Calculated properties

- Zn2ZrTiO6 in C2/m: DFT-PBEsol unit-cell volume 247.9 Å³, number of formula units Z 2
- YScPt4Al2 in P-6m2: DFT-r2SCAN unit cell volume (Z = 1) 142.5 Å³
- SnPbGe7Si in Cm: DFT-HSE06 unit-cell volume (Z = 2) 505.7 Å³
- Fe4Co in C2/m: DFT-PBEsol (remark: doubtful) cell volume V 99.83 Å³, number of atoms in the cell 10